{"formula": "matlockite-type BaClF", "xc": "DFT-PBE", "unit cell volume (Z = 2) [Å³]": 143.9}
{"formula": "SrMgVF6", "sg": "No. 15", "xc": "r2SCAN+U", "unit cell volume [Å³]": 910.8, "number of formula units Z": 8}
{"formula": "Y2ZnAl", "sg": "Imm2", "xc": "DFT-r2SCAN", "unit cell volume [Å³]": 185.0, "number of formula units Z": 2}
{"formula": "V3GaO6", "sg": "No. 146", "xc": "DFT-HSE06", "cell volume (hexagonal axes) [Å³]": 300.4, "number of formula units Z": 3}